Calculated properties

Ba4SrO(O2)4 (space group I4/mmm) by r2SCAN meta-GGA -> unit cell volume 471.0 Å³, number of formula units Z 2
orthorhombic IrCuGaAl (space group Cmme) by r2SCAN+SOC -> unit cell volume 214.2 Å³, number of atoms in the cell 16, volume per atom 13.39 Å³
VRh2Al2 (space group P4mm) by r2SCAN meta-GGA -> unit cell volume (Z = 4) 266.2 Å³
monoclinic Cs$_{2}$Li$_{3}$CrTe$_{4}$ (space group P2$_{1}$/m) by r2SCAN meta-GGA -> unit cell volume 642.4 Å³, number of atoms in the cell 20
monoclinic W$_{4}$Ge$_{3}$ (space group C2/m) by r2SCAN meta-GGA -> unit cell volume 2920 Å³, number of atoms in the cell 154, volume per atom 18.96 Å³
hexagonal Hf$_{2}$S (space group P6$_{3}$/mmc) by r2SCAN meta-GGA -> unit cell volume 116.3 Å³, number of formula units Z 2
InAl3N4 (space group P3m1) by DFT (PBEsol) -> unit cell volume 93.18 Å³, number of formula units Z 1
trigonal Ti$_{3}$TeS$_{5}$ (space group P3m1) by r2SCAN+rVV10 -> unit cell volume (9 atoms) 185.0 Å³